First-principles data

zircon-type CeVO₄ by PBEsol => elastic modulus C33 302 GPa, elastic modulus C44 39.4 GPa, elastic modulus C66 12.1 GPa
antifluorite Na2S in Fm-3m by HSE06+D3 => elastic modulus C33 62.8 GPa, elastic modulus C44 21.1 GPa, elastic modulus C66 21.1 GPa; vs expt.: C44 21.3 GPa (antifluorite)
tetragonal Sc₃Ni₂Cd in P4/mmm by HSE06 => elastic modulus C33 128.5 GPa, elastic modulus C44 51.33 GPa, Poisson's ratio (Hill) 0.287, polycrystalline longitudinal elastic wave velocity vl 5.101 km/s, transverse wave speed cT in a polycrystalline solid 2.786 km/s, Debye temperature from elastic constants 353.9 K
InB3P3Sb in P3m1 by PBEsol => elastic modulus C33 280.2 GPa, elastic modulus C44 58.85 GPa, Poisson's ratio (Hill) 0.263, empirical Vickers hardness estimate 9.283 GPa, polycrystalline longitudinal elastic wave velocity vl 6.364 km/s, transverse wave speed cT in a polycrystalline solid 3.611 km/s
wolframite InTaO₄ in P2/c by RPBE => elastic modulus C33 269 GPa, elastic modulus C44 69.9 GPa, elastic modulus C66 51.5 GPa
tetragonal ZrGeO₄ in I4₁/amd by PBEsol => elastic modulus C33 434.7 GPa, elastic modulus C44 86.18 GPa, maximum zone-centre vibrational frequency of the computational cell 880.1 1/cm, Poisson's ratio (Hill) 0.318, polycrystalline longitudinal elastic wave velocity vl 7.696 km/s, transverse wave speed cT in a polycrystalline solid 3.973 km/s
chalcopyrite CuGaSe2 in I-42d by optB86b-vdW => elastic modulus C33 87.3 GPa, elastic modulus C44 38.3 GPa, elastic modulus C66 38.8 GPa
zincblende AlAs by PBEsol => elastic modulus C33 108 GPa, elastic modulus C44 51.5 GPa, elastic modulus C66 51.5 GPa; vs expt.: C44 57.2 GPa (zinc blende, 300 K)
chalcopyrite CdSiP₂ by r2SCAN+D4 => elastic modulus C33 111 GPa, elastic modulus C44 58.2 GPa, elastic modulus C66 54.6 GPa
NaNO2 in Imm2 by r²SCAN => elastic modulus C33 71.7 GPa, elastic modulus C44 15.2 GPa, elastic modulus C66 10.3 GPa
AuIn2 in Fm-3m by vdW-DF2 => elastic modulus C33 36.8 GPa, elastic modulus C44 6.8 GPa, elastic modulus C66 6.8 GPa
rhombohedral Pb₂Si₃ in R-3m by LDA => elastic modulus C33 125.9 GPa, elastic modulus C44 33.47 GPa, Poisson's ratio (Hill) 0.243, polycrystalline longitudinal elastic wave velocity vl 4.149 km/s, transverse wave speed cT in a polycrystalline solid 2.416 km/s, Debye temperature from elastic constants 269.9 K
cubanite (CuFe₂S₃) in Pnma by B3LYP => elastic modulus C33 98.4 GPa, elastic modulus C44 25.0 GPa, elastic modulus C66 18.8 GPa
ScTiO in P4/nmm by rVV10 => elastic modulus C33 200.1 GPa, elastic modulus C44 99.37 GPa, Poisson's ratio (Hill) 0.279, polycrystalline longitudinal elastic wave velocity vl 7.485 km/s, transverse wave speed cT in a polycrystalline solid 4.146 km/s, Debye temperature from elastic constants 576.8 K
tetragonal MgMoRh₂ in P4/mmm by r²SCAN => elastic modulus C33 218.2 GPa, elastic modulus C44 120.3 GPa, Poisson's ratio (Hill) 0.270, polycrystalline longitudinal elastic wave velocity vl 5.777 km/s, transverse wave speed cT in a polycrystalline solid 3.243 km/s, Debye temperature from elastic constants 438.7 K
CuAg in P-3m1 by optPBE-vdW => elastic modulus C33 162.3 GPa, elastic modulus C44 26.04 GPa, Poisson's ratio (Hill) 0.363, polycrystalline longitudinal elastic wave velocity vl 3.915 km/s, transverse wave speed cT in a polycrystalline solid 1.817 km/s, Debye temperature from elastic constants 245.1 K